## TiTaAl in P6_3/mmc, #194
PBEsol+DMFT results
electronic specific heat coefficient Cel/T: 2.679 mJ/(mol K²)

## TiIr2In in P4/mmm, #123, on the lattice of ScIr2In
PBEsol+DMFT results
electronic specific heat coefficient Cel/T: 6.464 mJ/(mol K²)

## Co3Ge2(10-11) in R-3m, #166, 4.2 Å film
PBEsol+DMFT results
electronic specific heat coefficient Cel/T: 64.75 mJ/(mol K²)

## NbPtS3Se in Pm, #6
PBEsol+DMFT results
electronic specific heat coefficient Cel/T: 7.686 mJ/(mol K²)

## Hf3NbC2N2 in R-3m, #166
PBEsol+DMFT results
electronic specific heat coefficient Cel/T: 6.184 mJ/(mol K²)

## D019 MoCo3
PBEsol+DMFT results
electronic specific heat coefficient Cel/T: 19.024 mJ/(mol K²)

## PdAu2AgIn2 in R3m
PBEsol+DMFT results
electronic specific heat coefficient Cel/T: 4.926 mJ/(mol K²)

## Pd4CuIn in P3m1, #156
PBEsol+DMFT results
electronic specific heat coefficient Cel/T: 11.496 mJ/(mol K²)

## Ni7In3 in C2/m
PBEsol+DMFT results
electronic specific heat coefficient Cel/T: 19.53 mJ/(mol K²)

## PtSn2Nb2S10 in P-3m1
PBEsol+DMFT results
electronic specific heat coefficient Cel/T: 15.00 mJ/(mol K²)

## Ta6Mo in I4/mmm, #139
PBEsol+DMFT results
electronic specific heat coefficient Cel/T: 21.280 mJ/(mol K²)

## FeSn in P6/mmm, #191, on the lattice of FeGe
PBEsol+DMFT results
electronic specific heat coefficient Cel/T: 29.98 mJ/(mol K²)